{"formula": "Ba5Ho8Zn4O21", "sg": "I4/m", "xc": "DFT (r2SCAN)", "F_vib(50 K) [meV/atom]": 50, "F_vib(100 K) [meV/atom]": 48, "F_vib(200 K) [meV/atom]": 35, "F_vib(298 K) [meV/atom]": 14, "F_vib(600 K) [meV/atom]": -92, "F_vib(1000 K) [meV/atom]": -289}
{"formula": "Ti3Co4", "sg": "I4/mmm", "xc": "PET-OMat-S (machine-learned potential)", "C44 [GPa]": 69.88, "Voigt-Reuss-Hill Poisson ratio ν_VRH": 0.308, "polycrystalline longitudinal elastic wave velocity vl [km/s]": 5.790, "vt (polycrystal) [km/s]": 3.050, "elastic-constant Debye temperature TD [K]": 431.3}
{"formula": "Ag(001)/YTaO4(−111) interface", "xc": "r²SCAN+rVV10", "interface spacing [Å]": 2.18}
{"formula": "Cs2Zn5As4", "sg": "Cmcm", "xc": "DFT (r2SCAN)", "mean atomic volume [Å3/atom]": 23.2}
{"formula": "C14 PrMn2", "xc": "DFT (r2SCAN)", "interband imaginary permittivity ε″ at 3 eV": 11, "interband imaginary permittivity ε″ at 5 eV": 5.8}
{"formula": "Mg2MnHfO6", "sg": "R3", "xc": "r²SCAN+U shifted to the HSE06 gap", "refractive index perpendicular to the c axis at 589 nm": 2.23, "c-axis refractive index at 589 nm": 2.24}
{"formula": "Fe13Zn3", "sg": "Amm2", "xc": "DFT (r2SCAN)", "occupation n_3d per Fe atom": 6.8, "normalized first moment of the occupied Fe 3d projected density of states about EF [eV]": -2.50, "occupation n_3d per Zn atom": 9.9, "normalized first moment of the occupied Zn 3d projected density of states about EF [eV]": -7.55}
{"formula": "Pd4Cu3Au", "sg": "Pmma", "xc": "DFT (r2SCAN)", "theoretical band gap in the presence of spin-orbit coupling [eV]": 0.00}
{"formula": "La6As2P3S", "sg": "C2/m", "xc": "r²SCAN+rVV10", "hyperbolic bandwidth [eV]": 0.00, "average imaginary part of the interband relative permittivity (800–2500 nm)": 1.2}
{"formula": "MgCd2Hg2Se5", "sg": "I-4m2", "xc": "DFT (r2SCAN)", "electron band mass [mₑ]": 0.07}
{"formula": "CuRhSe4", "sg": "P2/m", "xc": "DFT (r2SCAN)", "B0 [GPa]": 50}
{"formula": "ScRh2CuB", "sg": "P4/mmm", "xc": "PET-OMat-S (machine-learned potential)", "Hill shear modulus [GPa]": 50.43, "isotropic Young's modulus in the Voigt–Reuss–Hill (VRH) scheme [GPa]": 137.6, "C11 [GPa]": 336.4, "C12 [GPa]": 124.3, "C13 [GPa]": 75.80, "C33 [GPa]": 306.5}
{"formula": "Nb3N2", "sg": "R-3c", "xc": "hybrid DFT (HSE06)", "theoretical bandgap energy [eV]": 0.00}
{"formula": "CaZnO2", "sg": "Pnma", "case": "300 K", "xc": "DFT (r2SCAN)", "frequency at 50% cumulative lattice thermal conductivity [cm-1]": 127, "frequency at 90% cumulative lattice thermal conductivity [cm-1]": 298}
{"formula": "MgCu2SnSe2S2", "sg": "P2", "case": "1/1 superlattice", "xc": "hybrid DFT (HSE06)", "theoretical bandgap energy [eV]": 0.78}
{"formula": "Ca6Ir2Ag", "sg": "Immm", "case": "neutral silver vacancy, 2b site (0, 0.5, 0.5), under Ag-rich conditions", "xc": "DFT (r2SCAN)", "ΔEf without atomic relaxation [eV]": 1.36, "variation of the total magnetic moment [Bohr magnetons]": 0.0}